First-principles data

Compound & Space group & Theory & E(VB) − E(VB−1) [eV] \\
\hline
tetragonal As$_{2}$BaLi$_{2}$ & No. 139 & r2SCAN & 0.00 \\
monoclinic BaGaSb$_{3}$ & No. 9 & r²SCAN+rVV10 & 0.19 \\
CsKPo & P4/nmm & r²SCAN+rVV10 & 0.00 \\
MgCdO2 & Cm & r2SCAN & 0.13 \\
monoclinic Au$_{2}$Cs$_{3}$O$_{4}$ & No. 5 & r2SCAN & 0.02 \\
trigonal Fr$_{3}$LaO$_{6}$Sb$_{2}$ & No. 164 & r2SCAN & 0.20 \\
orthorhombic AcCe$_{2}$CuN$_{4}$ & No. 63 & r2SCAN & 0.00 \\
tetragonal Ge$_{5}$Nb$_{4}$Pt$_{5}$ & No. 82 & r2SCAN & 0.07 \\
monoclinic NSnSr$_{3}$ & No. 12 & r²SCAN+rVV10 & 0.00 \\
half-Heusler NiSbTm & - & r2SCAN & 0.00 \\
AgSc(SeO3)2 & Pnma & r2SCAN & 0.00 \\
orthorhombic FH$_{4}$KO$_{4}$ & No. 61 & r2SCAN & 0.00 \\
orthorhombic Ba$_{2}$F$_{7}$Y & No. 62 & r2SCAN & 0.00 \\
Sr2P7Br & P21/m & r2SCAN & 0.03 \\
orthorhombic CoSSb & No. 29 & r2SCAN & 0.19 \\
orthorhombic CaCl$_{5}$CsTl$_{2}$ & No. 71 & r²SCAN+rVV10 & 0.56 \\
C11H9N3O2 & P21 & r²SCAN+rVV10 & 0.00 \\
monoclinic Cs$_{2}$S$_{4}$SrZn$_{2}$ & No. 12 & r²SCAN+rVV10 & 0.09 \\
monoclinic HfRbS$_{3}$Tl & No. 11 & r²SCAN+rVV10 & 0.11 \\
C22H12S & P21 & r²SCAN+rVV10 & 0.00 \\
tetragonal Co$_{2}$InNb$_{2}$Sb & No. 122 & r2SCAN & 0.00 \\
KH3PO3F & P21/c & r2SCAN & 0.00 \\
triclinic C$_{10}$H$_{5}$FN$_{2}$ & No. 2 & r²SCAN+rVV10 & 0.19 \\
Cs2AsH & Cmcm & r²SCAN+rVV10 & 0.00 \\
wolframite-type GaNbO$_{4}$ & - & r2SCAN & 0.01 \\
CaBiO2Cl & P21/m & r2SCAN & 0.27 \\
C7H6N4 & P21/c & r²SCAN+rVV10 & 0.00 \\
monoclinic ordered TiRhSb$_{0.5}$As$_{0.5}$ & No. 6 & r2SCAN & 0.00 \\
orthorhombic Ag$_{2}$ClNO$_{3}$ & No. 62 & r2SCAN & 0.00 \\
orthorhombic CsScSe$_{3}$Zn & No. 63 & r²SCAN+rVV10 & 0.02 \\
KCaSmBr6 & P-31c & r²SCAN+rVV10 & 0.00 \\
cubic InLiO$_{8}$Rh$_{4}$ & No. 216 & r2SCAN & 0.00 \\